Calculated properties

Formula, Symmetry, Functional, Remark, Result
BiO4V, P2_1/m, DFT (r2SCAN), -, conventional cell volume (12 atoms) 180.7 Å³
H10Na6Pt3, Fmmm, DFT (r2SCAN), -, cell volume 1042 Å³; number of formula units Z 4
Fe4Ni, I4/mmm, PET-OMat-S (machine-learned potential), -, unit cell volume (10 atoms) 115.6 Å³; volume per atom 11.56 Å³
BiCl6Lu, R3, DFT-PBEsol, -, conventional cell volume (hexagonal axes) 781.7 Å³; number of atoms in the cell 24
Cd2Ge4Mn3Re3, Cmmm, DFT-PBEsol, -, unit cell volume (24 atoms) 403.8 Å³
Ni5Ru, Pmmn, DFT (r2SCAN), -, unit cell volume (Z = 2) 134.9 Å³; volume per atom 11.24 Å³
GdRu2Ge2, I4/mmm, PET-OMat-S (machine-learned potential), -, unit cell volume 182.4 Å³; number of formula units Z 2
K2NiF4-type Ca2O4Si, -, MACE-MPA-0+D3(BJ) (machine-learned potential), -, unit cell volume (14 atoms) 149.3 Å³; volume per atom 10.66 Å³
CaAt2, P-3m1, r²SCAN+D3(BJ), -, cell volume (Z = 1) 130.3 Å³; volume per atom 43.45 Å³
CGe7, Amm2, PBE+SOC, -, unit-cell volume 341.2 Å³; number of atoms in the cell 16; volume per atom 21.33 Å³
MgScTi2CN3, P4/mmm, DFT (r2SCAN), -, conventional cell volume (8 atoms) 81.52 Å³
Br4CsK3, Im-3m, SevenNet-l3i5 (machine-learned potential), -, volume of the conventional unit cell 575.5 Å³; number of formula units Z 2
BiNbSb2Te6, P-3m1, r²SCAN+rVV10, -, volume of the conventional unit cell 312.7 Å³; number of formula units Z 1; volume per atom 31.27 Å³
HO3Rb3Sn2, P-3m1, vdW-DF3-opt2, -, unit cell volume (9 atoms) 230.8 Å³; volume per atom 25.64 Å³
CaCu2F9, P321, DFT (r2SCAN), -, conventional cell volume (Z = 1) 150.1 Å³; volume per atom 12.51 Å³
Cs4SnTe4, I-42m, r²SCAN+rVV10, -, volume of the unit cell (18 atoms) 1276 Å³; volume per atom 70.87 Å³
NTi, -, DFT-PBEsol, -, cell volume 74.67 Å³; number of atoms in the cell 8
Cd2HgZnSe4, Ima2, Stillinger-Weber (force field), -, cell volume 847.7 Å³; number of atoms in the cell 32
Li2CeCu2Si2, R-3m, r²SCAN+rVV10, -, "unit-cell volume (hexagonal axes, 21 atoms) 340.4 Å³"
RhCuH2, R-3m, DFT (r2SCAN), -, "unit cell volume (hexagonal axes, Z = 3) 102.5 Å³"
CaGa2SiPN3, Cm, SevenNet-0 (machine-learned potential), -, unit cell volume (16 atoms) 230.2 Å³
Ge5S2Se2Te, R3m, DFT (r2SCAN), doubtful: it relaxed to a cell whose proportions differ from the given one's by over 8%, "conventional cell volume (hexagonal axes, 30 atoms) 705.5 Å³; volume per atom 23.52 Å³"
ReSSe, P3m1, DFT (LDA), -, unit-cell volume (12 atoms) 208.6 Å³; volume per atom 17.38 Å³
PdPtSi, P4/nmm, DFT-PBEsol, -, unit-cell volume (Z = 2) 86.06 Å³
BGaNP, R3m, PET-OMAD-S+D3(BJ) (machine-learned potential), -, cell volume (hexagonal axes) 137.3 Å³; number of atoms in the cell 12
BrGa2I, C2/m, rVV10, -, conventional cell volume 562.5 Å³; number of atoms in the cell 16
Br4HgPbTl2, C2/m, MS0, -, cell volume 562.5 Å³; number of formula units Z 2; volume per atom 35.15 Å³
GePd2Sc, Fm-3m, DFT (r2SCAN), -, volume of the unit cell (Z = 4) 255.7 Å³
Br2OSe, P-1, r²SCAN+D4, -, conventional cell volume (8 atoms) 222.5 Å³; volume per atom 27.81 Å³
Cu3Hg2In3Te8, P-4, DFT (r2SCAN), -, conventional cell volume (16 atoms) 504.7 Å³
As2Bi3Ca3PS2Se, P1, DFT-PBEsol, -, volume of the conventional unit cell (Z = 1) 301.6 Å³
AlAs3In3Sb, Pm, DFT-PBEsol, -, unit-cell volume (8 atoms) 225.6 Å³